Calculated properties

formula, space group, system, theory, remark, result
CoAg₃C₆As₆, P3̄1m, -, MGGAC, doubtful, average electron effective mass 2.64 m_e
half-Heusler LaPdBi, -, -, r2SCAN and r2SCAN+rVV10, signs depend on the cell's orientation, Pockels tensor component r41 6.08 pm/V
In2S3, R-3c, "(0001) surface, ending in In over 3 S, from the bulk band edges", HSE, -, surface ionization potential 7.24 eV
Ba4SnSiSe8, Pm, -, GGA-PBEsol, -, "lowest zone-centre optic mode frequency (negative when imaginary) 13.00 1/cm; orientationally averaged electronic relative permittivity εr,∞ 6.244; polarization-averaged long-wavelength refractive index 2.499"
zinc gold indium oxide (Zn₃AuInO₅), P3m1, (112̄0) facet, r²SCAN, -, surface formation energy 1.11 J/m2
ordered CuBr₀.₅I₀.₅, -, 2D slab, PBEsol+D3(BJ)+U, doubtful, ionization potential 5.32 eV
CdCl₂/HfSe₃ van der Waals heterostructure, -, -, r2SCAN+rVV10, -, binding energy per unit area 11.7 meV Å⁻²; d_int 3.48 Å; interface dipole -0.0288 eV
sodium manganese titanium sulfide (Na₂MnTiS₄), P2/m, -, r²SCAN, -, principal component of the electric field gradient at the manganese site 2.20 ×10²¹ V/m²; Mn-site field-gradient asymmetry parameter 0.03; Mn quadrupolar coupling magnitude 17.5 MHz; highest Mn NQR frequency 5.26 MHz; principal component of the electric field gradient at the titanium site 0.90 ×10²¹ V/m²; Ti-site field-gradient asymmetry parameter 0.88
potassium thallium chromium fluoride (KTl₂CrF₆), Fm3̄m, -, HSE, -, maximum absolute local magnetic moment on Cr (atomic-sphere integration) 2.42 μ_B
TiNi2Pd3, Cmmm, -, r²SCAN, -, rigidity modulus 79.7 GPa; E 210 GPa; Poisson's ratio 0.31; crystal density 9.97 g/cm3; incompressibility K 189 GPa; A^U 0.61
LaFePoO6, P-31c, -, r2SCAN+U, -, "computed smallest direct band-gap energy Eg,dir 1.84 eV; computed band gap with SOC 1.76 eV"
amorphous Hf73Al27 oxide, -, -, r2SCAN+rVV10, a learned potential made the glass, specific heat capacity in the harmonic approximation at 100 K 0.122 J/(g K); specific heat capacity in the harmonic approximation at 150 K 0.187 J/(g K); specific heat capacity in the harmonic approximation at 200 K 0.240 J/(g K); specific heat capacity in the harmonic approximation at 250 K 0.281 J/(g K); specific heat capacity in the harmonic approximation at 300 K 0.312 J/(g K); specific heat capacity in the harmonic approximation at 400 K 0.352 J/(g K)
Sn2TeSe6, C2/m, "Al on Sn's site, in the growth that favours it most", r2SCAN+rVV10 with HSE06 band edges, -, "defect formation energy ΔHD,q (q = 0, EF = EV) 0.50 eV; defect formation energy ΔHD,q (q = -1, EF = EV) 0.51 eV"
intermetallic MoFe₂Ni, P4/mmm, at 2.5 GPa, MACE-MPA-0 (machine-learned potential), -, lowest zone-centre optic mode frequency (negative when imaginary) 146.0 1/cm
Y2ZnS4, Fd-3m, -, r²SCAN, -, ⟨ħω_LO⟩ 39 meV
Tl2NiF4, I4/mmm, -, r2SCAN+U, -, convex hull distance ΔE_hull 0.0 meV/atom; crystal density 7.83 g/cm3; E_form (SOC) -2.052 eV atom⁻¹